Compound & Symmetry & Functional & Result \\
\hline
rhombohedral InZn$_{8}$Au$_{6}$ & R-3, No. 148 & DFT-r2SCAN & bare conduction-electron plasma energy E$_{p}$ 6.36 eV; smallest principal Drude plasma energy ħω_p 6.14 eV; ħω of the lowest plasmon 10.67 eV; plasmonic quality factor −ε$_{1}$/ε$_{2}$ at 633 nm 0.65; α$_{s}$ (opaque sample) 29 %; VLT (10 nm film) 25 % \\
rhombohedral Ga$_{2}$O$_{6}$BrCl & R3m, No. 160 & DFT-HSE06 & calculated bandgap energy 4.19 eV \\
NiAuBi3 & P21/m & r2SCAN+rVV10 & worst-axis ρ$_{0λ}$ 22.8 ×10⁻¹⁶ Ω m² \\
TaHfCN & R3m & LDA (VWN) & average DOS within approximately ±0.2 eV of the Fermi level 0.299 states/eV per atom; mean carrier speed at the Fermi energy 7.568 10⁵ m/s \\